First-principles data

PBEsol+DMFT gives NiAs-type NbS (starting from the NiAs-type structure) a coefficient of the T-linear term in the electronic heat capacity of 3.584 mJ/(mol K²).
r2SCAN predicts that BaCrS2 (space group P4/nmm) has an energy above the convex hull of 14 meV atom⁻¹, an E_coh of 4.52 eV per atom, a DOS at the Fermi level of 0.09 per eV per atom, an unrenormalized Sommerfeld coefficient γ0 of 0.84 mJ/(mol K²) and a ρ of 4.32 g/cm³.
r2SCAN+rVV10 gives Ba2Sc2Bi2P (space group I4/mmm) an energy above the convex hull of 29 meV atom⁻¹, an E_coh of 4.29 eV per atom, a DOS at the Fermi level of 0.84 per eV per atom, an unrenormalized Sommerfeld coefficient γ0 of 13.79 mJ/(mol K²), a ρ of 6.04 g/cm³ and a DFT+SOC formation energy of -1.202 eV per atom.
r2SCAN+rVV10 predicts that La4Sb2N2Se (space group C2/m) has an energy above the convex hull of 44 meV atom⁻¹, an E_coh of 5.50 eV per atom, a DOS at the Fermi level of 0.16 per eV per atom, an unrenormalized Sommerfeld coefficient γ0 of 3.33 mJ/(mol K²), a ρ of 5.73 g/cm³ and a DFT+SOC formation energy of -1.636 eV per atom.
r2SCAN+rVV10 predicts that amorphous Si69Ba25Al6 oxide (remark: a learned potential made the glass) has a S_vib(300 K) of 2.15 k_B per atom and a phonon zero-point energy of 91.8 meV atom⁻¹.
r2SCAN gives Li2Rh3B2 (space group Pbam) an energy above the convex hull of 0.0 meV atom⁻¹, an E_coh of 5.08 eV per atom, a DOS at the Fermi level of 0.16 per eV per atom, an unrenormalized Sommerfeld coefficient γ0 of 2.73 mJ/(mol K²) and a ρ of 7.43 g/cm³.
PBEsol+DMFT gives VIr2Al8 (space group Immm) a coefficient of the T-linear term in the electronic heat capacity of 3.98 mJ/(mol K²).
r2SCAN predicts that NiPt2Sn8 (space group P-1) has an energy above the convex hull of 109 meV atom⁻¹, an E_coh of 4.00 eV per atom, a DOS at the Fermi level of 0.35 per eV per atom, an unrenormalized Sommerfeld coefficient γ0 of 9.1 mJ/(mol K²), a ρ of 9.11 g/cm³ and a DFT+SOC formation energy of -0.153 eV per atom.
PBEsol+DMFT predicts that Co3CuAl2 (space group P4mm) (-3% biaxial strain in the (001) plane) has a coefficient of the T-linear term in the electronic heat capacity of 40.416 mJ/(mol K²).
PBEsol+DMFT gives Co3RhNi2 (space group P3m1) a coefficient of the T-linear term in the electronic heat capacity of 74.76 mJ/(mol K²).
r2SCAN predicts that LaNiCuAl5 (space group Imm2) has an energy above the convex hull of 0.0 meV atom⁻¹, an E_coh of 4.34 eV per atom, a DOS at the Fermi level of 0.30 per eV per atom, an unrenormalized Sommerfeld coefficient γ0 of 5.60 mJ/(mol K²) and a ρ of 4.77 g/cm³.
PET-OMAD-S (machine-learned potential) predicts that RuIr (space group P4/mmm) has a frequency of the lowest Γ-point optical mode (negative values denote imaginary frequencies) of 163.4 cm⁻¹, a mean coefficient of linear thermal expansion at room temperature of 6.474 ppm/°C, a linear thermal expansivity normal to the c-axis at room temperature of 6.222 ppm/°C, a linear thermal expansion coefficient parallel to the c axis at room temperature of 6.976 ppm/°C, a heat-capacity-weighted average of the mode Grüneisen parameters at room temperature of 2.341 and an isobaric heat capacity at room temperature of 47.80 J/(mol K).